Calculated properties

We ran r2SCAN on Li3ScNp2Se6 (space group C2/m, #12) and found that its opposite-spin valence band edge below the VBM is 1.49 eV and its energy of the other spin channel's band edge above the conduction band minimum is 0.34 eV.
When Cs2UBr2Cl4 (space group I4/mmm, #139) is calculated with r2SCAN+U, the opposite-spin valence band edge below the VBM is 1.03 eV and the energy of the other spin channel's band edge above the conduction band minimum is 0.96 eV.
We ran r2SCAN+U+rVV10 on InSnVF6 (space group P1, #1) and found that its opposite-spin valence band edge below the VBM is 0.37 eV and its energy of the other spin channel's band edge above the conduction band minimum is 1.22 eV.
We ran r2SCAN+U on V6O7F5 (space group P1, #1) and found that its opposite-spin valence band edge below the VBM is 2.51 eV and its energy of the other spin channel's band edge above the conduction band minimum is 1.61 eV.
We ran r2SCAN+U on Cs2Cr(NO3)5 (space group P3_221, #154) and found that its opposite-spin valence band edge below the VBM is 0.02 eV and its energy of the other spin channel's band edge above the conduction band minimum is 0.14 eV.
We ran r2SCAN on Na5MnS4 (space group Pmmn) and found that its opposite-spin valence band edge below the VBM is 0.94 eV and its energy of the other spin channel's band edge above the conduction band minimum is 1.92 eV.
When Gd6NpO12 (space group R-3, #148) is calculated with r2SCAN+U, the opposite-spin valence band edge below the VBM is 0.00 eV and the energy of the other spin channel's band edge above the conduction band minimum is 0.12 eV.
We ran r2SCAN+U on KCr(CO3)2 (space group R-3, #148) and found that its opposite-spin valence band edge below the VBM is 0.49 eV and its energy of the other spin channel's band edge above the conduction band minimum is 0.69 eV.
We ran r2SCAN+U on Co3O2F4 (space group C2/m, #12) and found that its opposite-spin valence band edge below the VBM is 0.13 eV and its energy of the other spin channel's band edge above the conduction band minimum is 0.87 eV.
We ran r2SCAN on rutile-like CoC4N6 and found that its opposite-spin valence band edge below the VBM is 0.68 eV and its energy of the other spin channel's band edge above the conduction band minimum is 2.83 eV.
We ran r2SCAN+U on Gd5Co2O12 (space group P1, #1) and found that its opposite-spin valence band edge below the VBM is 0.08 eV and its energy of the other spin channel's band edge above the conduction band minimum is 0.31 eV.
When La2CdRhO6 (space group P21/c) is calculated with r2SCAN, the opposite-spin valence band edge below the VBM is 0.24 eV and the energy of the other spin channel's band edge above the conduction band minimum is 1.67 eV.
When SrCeO2I (space group Cmcm, #63) is calculated with r2SCAN+U, the opposite-spin valence band edge below the VBM is 2.88 eV and the energy of the other spin channel's band edge above the conduction band minimum is 0.03 eV.
When Mg30ZnNiO32 (space group P4/mmm, #123) is calculated with r2SCAN+U, the opposite-spin valence band edge below the VBM is 0.66 eV and the energy of the other spin channel's band edge above the conduction band minimum is 0.66 eV.
When KMnRhCl6 (space group P312, #149) is calculated with r2SCAN+U+rVV10, the opposite-spin valence band edge below the VBM is 0.18 eV and the energy of the other spin channel's band edge above the conduction band minimum is 0.00 eV.
When La2CuFeO6 (space group C2/m, #12) is calculated with r2SCAN+U, the opposite-spin valence band edge below the VBM is 0.59 eV and the energy of the other spin channel's band edge above the conduction band minimum is 1.76 eV.
When Co2Mn3Cr(PO4)6 (space group P1, #1) is calculated with r2SCAN+U, the opposite-spin valence band edge below the VBM is 0.26 eV and the energy of the other spin channel's band edge above the conduction band minimum is 0.24 eV.
We ran r2SCAN+U on GdVO3 (space group P-1, #2) and found that its opposite-spin valence band edge below the VBM is 2.17 eV and its energy of the other spin channel's band edge above the conduction band minimum is 0.66 eV.
When EuAl2Cl8 (space group P2/c, #13) is calculated with r2SCAN+rVV10, the opposite-spin valence band edge below the VBM is 3.94 eV and the energy of the other spin channel's band edge above the conduction band minimum is 0.24 eV.
We ran r2SCAN+U on Sr2SnVO6 (space group P2_1/c, #14) and found that its opposite-spin valence band edge below the VBM is 1.32 eV and its energy of the other spin channel's band edge above the conduction band minimum is 0.77 eV.
When TlSr2PuBr8 (space group P2/m) is calculated with r2SCAN+U, the opposite-spin valence band edge below the VBM is 0.16 eV and the energy of the other spin channel's band edge above the conduction band minimum is 1.71 eV.
We ran r2SCAN+U on gamma-MnO2 (space group C2/m, #12) and found that its opposite-spin valence band edge below the VBM is 0.32 eV and its energy of the other spin channel's band edge above the conduction band minimum is 0.31 eV.
When CoTi(PO4)2 (space group P1, #1) is calculated with r2SCAN+U, the opposite-spin valence band edge below the VBM is 0.83 eV and the energy of the other spin channel's band edge above the conduction band minimum is 0.00 eV.
We ran r2SCAN+U on RbCaNpCl6 (space group P-31c, #163) and found that its opposite-spin valence band edge below the VBM is 2.30 eV and its energy of the other spin channel's band edge above the conduction band minimum is 0.84 eV.
We ran r2SCAN+rVV10 on Rb2Cr2US6 (space group C2/m) and found that its opposite-spin valence band edge below the VBM is 1.36 eV and its energy of the other spin channel's band edge above the conduction band minimum is 0.87 eV.
When SrPaBr6 (space group C2/c, #15) is calculated with r2SCAN+rVV10, the opposite-spin valence band edge below the VBM is 2.32 eV and the energy of the other spin channel's band edge above the conduction band minimum is 0.41 eV.
We ran r2SCAN+U on Ba3CaCuSi6O17 (space group Ama2) and found that its opposite-spin valence band edge below the VBM is 0.49 eV and its energy of the other spin channel's band edge above the conduction band minimum is 1.90 eV.
We ran r2SCAN+U on Rb2KUCl6 (space group C2/m, #12) and found that its opposite-spin valence band edge below the VBM is 3.44 eV and its energy of the other spin channel's band edge above the conduction band minimum is 0.08 eV.
We ran r2SCAN+U+rVV10 on K3VCl7 (space group Cm) and found that its opposite-spin valence band edge below the VBM is 0.17 eV and its energy of the other spin channel's band edge above the conduction band minimum is 0.87 eV.
When M-type hexaferrite LaFe12O19 is calculated with r2SCAN+U, the opposite-spin valence band edge below the VBM is 1.18 eV and the energy of the other spin channel's band edge above the conduction band minimum is 0.53 eV.
When Ca2FeNb2O8 (space group C2/c, #15) is calculated with r2SCAN+U, the opposite-spin valence band edge below the VBM is 1.03 eV and the energy of the other spin channel's band edge above the conduction band minimum is 0.13 eV.
We ran r2SCAN+U on KTi(SO4)2·H2O (space group P21/m) and found that its opposite-spin valence band edge below the VBM is 2.02 eV and its energy of the other spin channel's band edge above the conduction band minimum is 0.65 eV.